Calculated properties

According to r²SCAN+rVV10, BiTe2 (#129) has a cell volume V of 187.3 Å³ and a number of atoms in the cell of 6.

At the DFT-r2SCAN level, Sc3Ge6SbTe12 (#2) shows a cell volume (22 atoms) of 654.5 Å³.

According to r²SCAN+rVV10, RhTe3 (P21/c) has a unit cell volume of 404.6 Å³ and a number of formula units Z of 4.

At the DFT-r2SCAN level, LaIrGa5 (P4/mmm) shows a volume of the unit cell (Z = 1) of 136.2 Å³.